Calculated properties

Compound & Symmetry & Method & Cell volume [Å³] & Number of atoms in the cell \\
\hline
titanium orthosilicate & I41md, tetragonal & MACE-MPA-0 (machine-learned potential) & 223.5 & 24 \\